{"formula": "MgAl2Te4", "sg": "P4/nbm", "xc": "MACE-MPA-0 (machine-learned potential)", "E_f [eV atom⁻¹]": -0.47}